DFT results

1. AlV4Se8 (F-43m): DFT-r2SCAN volume dependence of the magnetic moment, ∂ln m/∂ln V 0.45, hydrostatic bulk modulus 69.6 GPa
2. LaN$_3$Nb$_2$O$_3$Sr(100) (P1): DFT-r2SCAN surface energy per unit area 1.30 J m-2
3. FNb$_2$O$_7$Sb (Cmmm), n-type carriers: HSE06 with spin–orbit coupling Seebeck coefficient α for a doping density of 1e+18/cm³ at 600 K -492 μV K⁻¹, Seebeck coefficient α for a doping density of 1e+19/cm³ at 600 K -303 μV K⁻¹, Seebeck coefficient α for a doping density of 1e+20/cm³ at 600 K -173 μV K⁻¹, Seebeck coefficient α for a doping density of 1e+21/cm³ at 600 K -103 μV K⁻¹
4. monoclinic HfO2 (P21/c), vacancy of Hf next to a vacancy of O: DFT-HSE06 (remark: the host may rearrange around v_Hf–v_O(0)) total magnetic moment in charge state 0 0 μ_B